At the r2SCAN meta-GGA level, orthorhombic YNbIr$_2$Sb$_2$ (No. 31) shows a bulk over shear modulus of 2.12, a longitudinal sound speed of 4.71 km/s, a transverse sound speed of 2.54 km/s, a mean sound speed of 2.83 km/s, a Debye temperature of 303 K and a minimum lattice thermal conductivity of 0.70 W/(m K).

According to r2SCAN meta-GGA, orthorhombic YWN$_3$ (No. 26) has a bulk over shear modulus of 2.03, a longitudinal sound speed of 5.78 km/s, a transverse sound speed of 3.15 km/s, a mean sound speed of 3.52 km/s, a Debye temperature of 446 K and a minimum lattice thermal conductivity of 1.2 W/(m K).

At the r2SCAN meta-GGA level, Ca11Mn2N10 (Cm) shows a bulk over shear modulus of 2.02, a longitudinal sound speed of 5.97 km/s, a transverse sound speed of 3.26 km/s, a mean sound speed of 3.64 km/s, a Debye temperature of 416 K and a minimum lattice thermal conductivity of 1.0 W/(m K).

At the r2SCAN meta-GGA level, monoclinic Sr$_2$LaIrO$_6$ (No. 12) shows a bulk over shear modulus of 4.18, a longitudinal sound speed of 5.09 km/s, a transverse sound speed of 2.17 km/s, a mean sound speed of 2.45 km/s, a Debye temperature of 297 K and a minimum lattice thermal conductivity of 0.87 W/(m K).

According to r²SCAN+rVV10, orthorhombic Ba$_2$PdS$_3$ (No. 71) has a bulk over shear modulus of 1.91, a longitudinal sound speed of 4.37 km/s, a transverse sound speed of 2.43 km/s, a mean sound speed of 2.70 km/s, a Debye temperature of 269 K and a minimum lattice thermal conductivity of 0.57 W/(m K).

According to r2SCAN meta-GGA, orthorhombic Sc$_5$Ge$_2$Se$_2$ (No. 64) (remark: metallic, and in good metals electrons carry most of the heat) has a bulk over shear modulus of 1.73, a longitudinal sound speed of 5.41 km/s, a transverse sound speed of 3.09 km/s, a mean sound speed of 3.44 km/s, a Debye temperature of 378 K and a minimum lattice thermal conductivity of 0.88 W/(m K).

According to r2SCAN meta-GGA, Ca3ZrNb2N6 (C2/m) (remark: metallic, and in good metals electrons carry most of the heat) has a bulk over shear modulus of 1.36, a longitudinal sound speed of 8.48 km/s, a transverse sound speed of 5.17 km/s, a mean sound speed of 5.71 km/s, a Debye temperature of 733 K and a minimum lattice thermal conductivity of 1.9 W/(m K).

At the r2SCAN meta-GGA level, orthorhombic CoInAs (No. 31) (remark: metallic, and in good metals electrons carry most of the heat) shows a bulk over shear modulus of 2.94, a longitudinal sound speed of 4.41 km/s, a transverse sound speed of 2.14 km/s, a mean sound speed of 2.40 km/s, a Debye temperature of 268 K and a minimum lattice thermal conductivity of 0.68 W/(m K).

According to r2SCAN meta-GGA, hexagonal CeIrAlH$_2$ (No. 194) (remark: metallic, and in good metals electrons carry most of the heat) has a bulk over shear modulus of 2.42, a longitudinal sound speed of 4.17 km/s, a transverse sound speed of 2.15 km/s, a mean sound speed of 2.41 km/s, a Debye temperature of 298 K and a minimum lattice thermal conductivity of 0.81 W/(m K).

At the r2SCAN meta-GGA level, Y2Si3O3N4 (P-421m) shows a bulk over shear modulus of 1.68, a longitudinal sound speed of 8.44 km/s, a transverse sound speed of 4.86 km/s, a mean sound speed of 5.40 km/s, a Debye temperature of 707 K and a minimum lattice thermal conductivity of 2.0 W/(m K).

At the r2SCAN meta-GGA level, orthorhombic Ga$_4$CO$_4$ (No. 36) shows a bulk over shear modulus of 2.08, a longitudinal sound speed of 6.48 km/s, a transverse sound speed of 3.51 km/s, a mean sound speed of 3.91 km/s, a Debye temperature of 489 K and a minimum lattice thermal conductivity of 1.3 W/(m K).

According to r2SCAN meta-GGA, tetragonal La$_2$RhAu$_3$Zn$_4$ (No. 115) (remark: metallic, and in good metals electrons carry most of the heat) has a bulk over shear modulus of 5.44, a longitudinal sound speed of 3.47 km/s, a transverse sound speed of 1.33 km/s, a mean sound speed of 1.51 km/s, a Debye temperature of 166 K and a minimum lattice thermal conductivity of 0.46 W/(m K).

According to r²SCAN+rVV10, tetragonal Ba$_2$RhIrGe$_2$ (No. 115) (remark: metallic, and in good metals electrons carry most of the heat) has a bulk over shear modulus of 1.53, a longitudinal sound speed of 2.98 km/s, a transverse sound speed of 1.76 km/s, a mean sound speed of 1.95 km/s, a Debye temperature of 191 K and a minimum lattice thermal conductivity of 0.39 W/(m K).

At the r²SCAN+U level, tetragonal MgInVO$_4$ (No. 91) shows a bulk over shear modulus of 2.80, a longitudinal sound speed of 6.95 km/s, a transverse sound speed of 3.42 km/s, a mean sound speed of 3.84 km/s, a Debye temperature of 506 K and a minimum lattice thermal conductivity of 1.5 W/(m K).

According to r2SCAN meta-GGA, orthorhombic MgZnHfO$_4$ (No. 74) has a bulk over shear modulus of 2.04, a longitudinal sound speed of 6.17 km/s, a transverse sound speed of 3.36 km/s, a mean sound speed of 3.75 km/s, a Debye temperature of 493 K and a minimum lattice thermal conductivity of 1.4 W/(m K).

At the r2SCAN meta-GGA level, monoclinic Ca$_3$NbO$_6$ (No. 14) shows a bulk over shear modulus of 2.19, a longitudinal sound speed of 7.02 km/s, a transverse sound speed of 3.74 km/s, a mean sound speed of 4.18 km/s, a Debye temperature of 526 K and a minimum lattice thermal conductivity of 1.4 W/(m K).

According to r2SCAN meta-GGA, Sc3PdZn8 (R3m) (remark: metallic, and in good metals electrons carry most of the heat) has a bulk over shear modulus of 1.72, a longitudinal sound speed of 5.13 km/s, a transverse sound speed of 2.93 km/s, a mean sound speed of 3.26 km/s, a Debye temperature of 387 K and a minimum lattice thermal conductivity of 0.97 W/(m K).

According to r2SCAN meta-GGA, ScCr6Ge6 (Amm2) (remark: metallic, and in good metals electrons carry most of the heat) has a bulk over shear modulus of 1.04, a longitudinal sound speed of 5.56 km/s, a transverse sound speed of 3.61 km/s, a mean sound speed of 3.96 km/s, a Debye temperature of 476 K and a minimum lattice thermal conductivity of 1.2 W/(m K).

According to r2SCAN meta-GGA, orthorhombic Ni$_3$V$_2$S$_8$ (No. 55) has a bulk over shear modulus of 1.28, a longitudinal sound speed of 4.60 km/s, a transverse sound speed of 2.85 km/s, a mean sound speed of 3.14 km/s, a Debye temperature of 361 K and a minimum lattice thermal conductivity of 0.85 W/(m K).

At the r2SCAN meta-GGA level, triclinic CsLi$_7$(P$_2$O$_7$)$_2$ (No. 2) shows a bulk over shear modulus of 1.66, a longitudinal sound speed of 6.02 km/s, a transverse sound speed of 3.48 km/s, a mean sound speed of 3.86 km/s, a Debye temperature of 502 K and a minimum lattice thermal conductivity of 1.4 W/(m K).

According to r2SCAN meta-GGA, tetragonal Sr$_2$ScCrAsO$_3$ (No. 129) (remark: metallic, and in good metals electrons carry most of the heat) has a bulk over shear modulus of 1.78, a longitudinal sound speed of 5.62 km/s, a transverse sound speed of 3.18 km/s, a mean sound speed of 3.54 km/s, a Debye temperature of 413 K and a minimum lattice thermal conductivity of 1.0 W/(m K).

At the r2SCAN meta-GGA level, BaTaO2N (P4/mmm) shows a bulk over shear modulus of 1.49, a longitudinal sound speed of 6.64 km/s, a transverse sound speed of 3.95 km/s, a mean sound speed of 4.38 km/s, a Debye temperature of 543 K and a minimum lattice thermal conductivity of 1.4 W/(m K).

According to r²SCAN+rVV10, trigonal BaCa$_2$Te$_3$ (No. 164) has a bulk over shear modulus of 1.64, a longitudinal sound speed of 3.84 km/s, a transverse sound speed of 2.23 km/s, a mean sound speed of 2.47 km/s, a Debye temperature of 224 K and a minimum lattice thermal conductivity of 0.43 W/(m K).

At the r2SCAN meta-GGA level, monoclinic YSc$_3$O (No. 14) (remark: metallic, and in good metals electrons carry most of the heat) shows a bulk over shear modulus of 1.57, a longitudinal sound speed of 5.71 km/s, a transverse sound speed of 3.35 km/s, a mean sound speed of 3.71 km/s, a Debye temperature of 403 K and a minimum lattice thermal conductivity of 0.92 W/(m K).